{"formula": "YScAg4", "sg": "C2/m", "xc": "r²SCAN", "shortest distance from Y to its first shell of neighbours [Å]": 3.014, "longest distance from Y to its first shell of neighbours [Å]": 3.046}